First-principles data

We ran r²SCAN+U+rVV10 on Ca2VCl6 (C2/m) (remark: without scattering by spins) and found that its lattice thermal conductivity along the a axis at room temperature from the Boltzmann transport equation with r2SCAN+U is 2.30 W m-1 K-1, its b-axis κ_L at room temperature from the phonon BTE with r2SCAN+U is 5.54 W m-1 K-1, its r²SCAN+U Boltzmann transport lattice thermal conductivity κ_lat along [001] at room temperature is 2.18 W m-1 K-1, its orientation-averaged κ_ph at room temperature with all elements monoisotopic (Boltzmann transport, r2SCAN with a Hubbard U correction) is 3.53 W m-1 K-1 and its largest eigenvalue of the κ_lat tensor (r2SCAN+U+vdW, T = 300 K) is 5.5 W m-1 K-1.